DFT results

Q: What does DFT-HSE06 give for ordered Mg<sub>0.2</sub>Cd<sub>0.8</sub>O (C2/m, monoclinic)?
A: The E<sub>f</sub> is -1.34 eV atom⁻¹.

Task: estimate the DFT-r2SCAN result for Mo24GaSi7 (Im-3).
Answer: mean atomic volume 14.6 Å³/atom

Task: estimate the r²SCAN+U result for BaSrCaFeO<sub>6</sub> (F-43m, cubic).
Answer: net magnetization 0.40 μB per atom

Task: estimate the DFT-r2SCAN result for the (111) surface of Mn2BeB2 (Cmmm).
Answer: surface formation energy 2.20 J/m²